Calculated properties

- BLaNi (P63/mmc, hexagonal): r²SCAN cell volume V 99.36 Å³, number of atoms in the cell 6
- AgCa2In4Pt (Amm2, orthorhombic): HSE unit cell volume 376.6 Å³, number of formula units Z 2
- KLaPo2 (P63/mmc, hexagonal): PET-MAD-S 1.6 (machine-learned potential) unit cell volume 323.1 Å³, number of formula units Z 2, volume per atom 40.39 Å³
- HfO(NO3)2 (hafnium oxynitrate) (Pnma, orthorhombic): r2SCAN+rVV10 unit cell volume (40 atoms) 500.0 Å³
- TeY5 (P4/mmm, tetragonal): r2SCAN+D3(BJ) unit-cell volume 181.7 Å³, number of formula units Z 1
- HfS4Ti (C2/c, monoclinic): r2SCAN+D3(BJ) unit cell volume (24 atoms) 495.2 Å³, volume per atom 20.63 Å³
- Ge2PtZr (P4/nmm, tetragonal): MACE-MPA-0 (machine-learned potential) conventional cell volume 141.2 Å³, number of atoms in the cell 8
- CdCs4HgTe2 (R-3m, rhombohedral): GGA-PBE volume of the conventional unit cell (hexagonal axes, 24 atoms) 1143 Å³, volume per atom 47.62 Å³